Calculated properties

[PBEsol+DMFT] Mg2NiAg in Fm-3m, (110)-oriented surface, 4.5 Å film: γel = 4.984 mJ/(mol K²)